Computed values

In3AgY8 [P63mc] | r2SCAN meta-GGA | unit cell volume: 678.2 Å³ | number of atoms in the cell: 24
Sn2AuPd3Sb6 [R-3] | r2SCAN meta-GGA | volume of the conventional unit cell (hexagonal axes): 854.3 Å³ | number of formula units Z: 3
Au3AsI [R-3m] | r2SCAN+D4 | cell volume (hexagonal axes): 1714 Å³ | number of atoms in the cell: 60
PdAuZn2Ge2 [R3m] | DFT (PBEsol) | conventional cell volume (hexagonal axes): 320.3 Å³ | number of formula units Z: 3
MgAg2Al [Fm-3m] | vdW-DF-C09 | cell volume: 270.3 Å³ | number of atoms in the cell: 16
InGa6P2N2Sb3 [Cm] | DFT (PBEsol) | unit cell volume: 577.9 Å³ | number of formula units Z: 2 | volume per atom: 20.64 Å³
chalcopyrite magnesium germanium phosphide | r2SCAN+rVV10 | cell volume: 350.1 Å³ | number of formula units Z: 4
V4AlS8 [F-43m] | HSE06 hybrid DFT | unit cell volume: 956.3 Å³ | number of formula units Z: 4
Sn2CuTi6 [P-62m] | r2SCAN meta-GGA | cell volume: 160.7 Å³ | number of formula units Z: 1
Hg3MgTe4 [I-42m] | PET-OMAD-S (machine-learned potential) | unit cell volume (16 atoms): 548.6 Å³
β-zinc phosphate | r2SCANh | conventional cell volume (Z = 4): 583.4 Å³
AgMo6S8 [R-3] | DFT (PBE) | conventional cell volume (hexagonal axes, 45 atoms): 831.3 Å³
Sc6In2CN [Fm-3m] | r2SCAN meta-GGA | unit cell volume (40 atoms): 727.9 Å³
Sn3Ge3Si4 [Imm2] | DFT (PBE) | unit-cell volume: 514.2 Å³ | number of formula units Z: 2
Sr(NO3)2 (strontium nitrate) [Pa-3] | B3LYP | unit cell volume (36 atoms): 497.2 Å³
KSbSe2 [C2/c] | r2SCAN+rVV10 | conventional cell volume: 514.2 Å³ | number of formula units Z: 4 | volume per atom: 32.14 Å³
HfSnS4 [P-3m1] | PBE+D3(BJ) | unit cell volume (6 atoms): 132.2 Å³
AlB2-type TaB2 [P6/mmm] | r2SCAN meta-GGA | unit cell volume: 27.33 Å³ | number of atoms in the cell: 3
NiIr2Si2 [C2/m] | HISS | conventional cell volume (10 atoms): 130.8 Å³
fluorite-type Ga2Pt [Fm-3m] | DFT (PBEsol) | volume of the conventional unit cell: 208.6 Å³ | number of formula units Z: 4
Al4GaSb5 [Imm2] | PBE+D4 | cell volume: 582.2 Å³ | number of formula units Z: 2
SrAs2O6 [P-31m] | DFT (PBE) | unit cell volume: 117.0 Å³ | number of atoms in the cell: 9 | volume per atom: 13.00 Å³
AgRb2P [Cmcm] | PET-OMAD-S (machine-learned potential) | unit cell volume: 481.9 Å³ | number of formula units Z: 4
Ge5Si6C5 [Cm] | GFN1-xTB (tight binding) | conventional cell volume (Z = 2): 499.8 Å³ | volume per atom: 15.62 Å³